According to HSE06, RbScGeBr2Cl4 (space group C2) has a theoretical energy band gap of 4.2 eV.

According to r2SCAN+rVV10, ordered NbSe1.5S0.5 (space group P-3m1) has a theoretical energy band gap of 0.0 eV.

According to r2SCAN, Ca2ScHfO6 (space group P21/c) has a theoretical energy band gap of 0.0 eV.

According to r2SCAN, SmEr3S6 (space group P21/m) (remark: 4f levels left out) has a theoretical energy band gap of 1.4 eV.

According to optB88-vdW, LuGa2Ge2 (space group I4/mmm) (at the lattice parameters of LaGa2Ge2) has a theoretical energy band gap of 0.0 eV.

At the HISS level, HgMg5S4Te2 (space group R3) shows a theoretical energy band gap of 2.7 eV.

At the HSE06 level, Si2OS3 (space group P-31m) shows a theoretical energy band gap of 4.6 eV.

At the GW (G0W0@r2SCAN) level, H4CuO2Cl2 (space group Pmna) (under 7.5 GPa pressure) shows a theoretical energy band gap of 3.4 eV.

According to HSE06, Ca3AlN3 (space group P4/mmm) (ε_[001] = -1%, uniaxial) has a theoretical energy band gap of 0.0 eV.

According to r2SCAN+rVV10, RbAg2CeCl8 (space group P-1) has a theoretical energy band gap of 0.2 eV.

At the HSE06 level, CsYMgS3 (space group Cmcm) shows a theoretical energy band gap of 3.9 eV.

According to HSE06, Sr2GaBiP (space group P21/m) has a theoretical energy band gap of 0.0 eV.